Task: estimate the r2SCAN+rVV10 result for GeF2 (germanium difluoride) (#15).
Answer: minimum germanium–fluorine bond distance d_min 1.88 Å

Task: estimate the r2SCAN+rVV10 result for NpBr4F (#87).
Answer: minimum neptunium–fluorine bond distance d_min 2.23 Å and minimum neptunium–bromine bond distance d_min 2.63 Å

Task: estimate the r2SCAN meta-GGA result for the calcium lanthanum copper germanide CaLaCu2Ge4 (#38).
Answer: minimum copper–germanium bond distance d_min 2.37 Å, minimum calcium–germanium bond distance d_min 3.21 Å and minimum lanthanum–germanium bond distance d_min 3.22 Å

Q: What does r2SCAN meta-GGA give for Mo2O3(PO4)2 (#11)?
A: The minimum phosphorus–oxygen bond distance d_min is 1.49 Å and the minimum molybdenum–oxygen bond distance d_min is 1.66 Å.